| Compound | Symmetry | Theory | Remark | Result | experiment |
|---|---|---|---|---|---|
| As2H2Hg3O8 | C2/c, no. 15 | r2SCAN+rVV10 | - | energy above the hull (EAH) 4 meV atom⁻¹; cohesion energy 3.41 eV/atom; mass density 7.35 g/cm³; energy of formation including the spin-orbit interaction -1.014 eV/atom | - |
| C6H16I2N2Pt | C2/c | r2SCAN+rVV10 | - | energy above the hull (EAH) 143 meV atom⁻¹; cohesion energy 3.96 eV/atom; mass density 3.27 g/cm³; energy of formation including the spin-orbit interaction -0.169 eV/atom | - |
| BaO6SrWZn | F-43m, no. 216 | DFT (r2SCAN) | - | energy above the hull (EAH) 13 meV atom⁻¹; cohesion energy 5.73 eV/atom; mass density 7.29 g/cm³; energy of formation including the spin-orbit interaction -2.689 eV/atom | - |
| Li2CeAlH8 | P-1 | DFT (r2SCAN) | - | energy above the hull (EAH) 53 meV atom⁻¹; cohesion energy 2.82 eV/atom; mass density 2.81 g/cm³ | - |
| Br8PaRb2Tl | P2/m, no. 10 | r2SCAN+rVV10 | - | energy above the hull (EAH) 97 meV atom⁻¹; cohesion energy 3.44 eV/atom; mass density 4.12 g/cm³; energy of formation including the spin-orbit interaction -1.535 eV/atom | - |
| AcI6In2K | R3, no. 146 | r2SCAN+rVV10 | - | energy above the hull (EAH) 83 meV atom⁻¹; cohesion energy 3.08 eV/atom; mass density 4.36 g/cm³; energy of formation including the spin-orbit interaction -1.185 eV/atom | - |
| ErNiNpO6 | P-31c, no. 163 | r2SCAN+U | 4f levels left out | energy above the hull (EAH) 40 meV atom⁻¹; mass density 8.02 g/cm³; total magnetic moment without the 4f contribution 0.00 μB per formula unit | - |
| C16H32CoN2O16P4 | P-1, no. 2 | r2SCAN+rVV10 | - | energy above the hull (EAH) 71 meV atom⁻¹; cohesion energy 4.64 eV/atom; mass density 1.72 g/cm³ | - |
| Ag2PtBr4 | Cmce | r2SCAN+rVV10 | - | energy above the hull (EAH) 41 meV atom⁻¹; cohesion energy 2.97 eV/atom; mass density 6.63 g/cm³; energy of formation including the spin-orbit interaction -0.332 eV/atom | - |
| AmF6Fr2Rb | R-3m, no. 166 | DFT (r2SCAN) | - | energy above the hull (EAH) 15 meV atom⁻¹; mass density 6.06 g/cm³; energy of formation including the spin-orbit interaction -3.328 eV/atom | - |
| AcAlBaS4 | P21/m, no. 11 | r2SCAN+rVV10 | - | energy above the hull (EAH) 0.0 meV atom⁻¹; cohesion energy 5.32 eV/atom; mass density 4.65 g/cm³; energy of formation including the spin-orbit interaction -2.155 eV/atom | - |
| B2F10HPr | P21/m, no. 11 | DFT (r2SCAN) | 4f levels left out | energy above the hull (EAH) 0.0 meV atom⁻¹; mass density 3.41 g/cm³ | - |
| C14H13N4O6V | P-1, no. 2 | r2SCAN+rVV10 | - | energy above the hull (EAH) 334 meV atom⁻¹; cohesion energy 5.04 eV/atom; mass density 1.76 g/cm³ | - |
| CaCrLa2O6 | P-1, no. 2 | r2SCAN+U | - | energy above the hull (EAH) 56 meV atom⁻¹; mass density 5.88 g/cm³ | - |
| Cs2O12TaU3 | C2/m, no. 12 | r2SCAN+U | - | energy above the hull (EAH) 5 meV atom⁻¹; mass density 6.74 g/cm³ | - |
| CdCl6PbZn | P-31c, no. 163 | r2SCAN+rVV10 | - | energy above the hull (EAH) 38 meV atom⁻¹; cohesion energy 2.96 eV/atom; mass density 4.34 g/cm³; energy of formation including the spin-orbit interaction -1.365 eV/atom | - |
| C9H4I2OS2 | P21/c, no. 14 | r2SCAN+rVV10 | - | energy above the hull (EAH) 320 meV atom⁻¹; cohesion energy 4.93 eV/atom; mass density 2.56 g/cm³; energy of formation including the spin-orbit interaction 0.104 eV/atom | - |
| NaO6Se2Y | Pna21, no. 33 | DFT (r2SCAN) | - | energy above the hull (EAH) 0.0 meV atom⁻¹; cohesion energy 4.64 eV/atom; mass density 4.13 g/cm³ | density 4.132 g/cm³ (single crystal, calculated from X-ray cell, X-ray diffraction) |
| hexagonal BiO4P | P3121, no. 152 | DFT (r2SCAN) | - | energy above the hull (EAH) 10 meV atom⁻¹; cohesion energy 4.92 eV/atom; mass density 5.51 g/cm³; energy of formation including the spin-orbit interaction -1.986 eV/atom | density 5.534 g/cm³ (ximengite, X-ray); BiO4P (monoclinic, P21/c): formation enthalpy -1173 kJ/mol, or -2.026 eV/atom |
| Cs4Pm3S8Y | R-3m, no. 166 | r2SCAN+rVV10 | - | energy above the hull (EAH) 5 meV atom⁻¹; mass density 4.55 g/cm³ | - |
| C12H8P8 | P-1 | r2SCAN+rVV10 | - | energy above the hull (EAH) 152 meV atom⁻¹; cohesion energy 4.92 eV/atom; mass density 1.71 g/cm³ | - |
| Cl11Hg5Rb | C2/m, no. 12 | r2SCAN+rVV10 | - | energy above the hull (EAH) 0.0 meV atom⁻¹; cohesion energy 2.15 eV/atom; mass density 5.35 g/cm³; energy of formation including the spin-orbit interaction -1.032 eV/atom | - |
| CrNa2Se4V | P2/m, no. 10 | DFT (r2SCAN) | - | energy above the hull (EAH) 1 meV atom⁻¹; cohesion energy 3.68 eV/atom; mass density 4.63 g/cm³ | - |
| FeMgMn5O12 | P1, no. 1 | r2SCAN+U+rVV10 | - | energy above the hull (EAH) 103 meV atom⁻¹; mass density 4.47 g/cm³ | - |